First-principles data

According to DFT (PBEsol), Zr$_2$Pd (space group I4/mmm, tetragonal) (lattice fixed to that of Ti$_2$Pd) (remark: doubtful) has an electronic density of states near the Fermi level (within about 0.2 eV) of 0.617 states/eV per atom and an average electron speed at the Fermi level of 4.541 10⁵ m/s.